Simulation summary

With r²SCAN+U, we obtain for the americium titanium oxide Am2TiO4 (#139) a fraction of incident sunlight absorbed by an opaque specimen of 70 %, a visible transmittance T_vis at a film thickness of 10 nm of 81 %, a spectral extent of optical hyperbolicity of 0.00 eV and an average imaginary part of the interband relative permittivity (800–2500 nm) of 12.
With r²SCAN+rVV10, we obtain for ordered WTe0.5Se1.5 (#6) a fraction of incident sunlight absorbed by an opaque specimen of 63 %, a visible transmittance T_vis at a film thickness of 10 nm of 51 %, a spectral extent of optical hyperbolicity of 0.00 eV and an average imaginary part of the interband relative permittivity (800–2500 nm) of 12.
With r²SCAN+rVV10, we obtain for europium polonide (#225) a fraction of incident sunlight absorbed by an opaque specimen of 75 %, a visible transmittance T_vis at a film thickness of 10 nm of 72 % and an average imaginary part of the interband relative permittivity (800–2500 nm) of 4.2.
Calculations on AgSnTe3 (C2/m) with r²SCAN+rVV10 yield a fraction of incident sunlight absorbed by an opaque specimen of 54 %, a visible transmittance T_vis at a film thickness of 10 nm of 37 %, a spectral extent of optical hyperbolicity of 0.00 eV and an average imaginary part of the interband relative permittivity (800–2500 nm) of 22.
Calculations on Ba2HgBi2 (Cmc21) with r²SCAN+rVV10 yield a fraction of incident sunlight absorbed by an opaque specimen of 57 %, a visible transmittance T_vis at a film thickness of 10 nm of 24 %, a spectral extent of optical hyperbolicity of 0.00 eV and an average imaginary part of the interband relative permittivity (800–2500 nm) of 6.4.
With DFT-r2SCAN, we obtain for the scandium platinum arsenide ScPtAs (#189) a fraction of incident sunlight absorbed by an opaque specimen of 50 %, a visible transmittance T_vis at a film thickness of 10 nm of 22 %, a spectral extent of optical hyperbolicity of 0.00 eV and an average imaginary part of the interband relative permittivity (800–2500 nm) of 23.
Calculations on Ca2GeN2 (#64) with DFT-r2SCAN yield a fraction of incident sunlight absorbed by an opaque specimen of 72 %, a visible transmittance T_vis at a film thickness of 10 nm of 76 %, a spectral extent of optical hyperbolicity of 0.80 eV and an average imaginary part of the interband relative permittivity (800–2500 nm) of 5.0.
Calculations on the copper indium titanium sulfide CuInTiS3 (#63) with DFT-r2SCAN yield a fraction of incident sunlight absorbed by an opaque specimen of 58 %, a visible transmittance T_vis at a film thickness of 10 nm of 38 %, a spectral extent of optical hyperbolicity of 0.00 eV and an average imaginary part of the interband relative permittivity (800–2500 nm) of 12.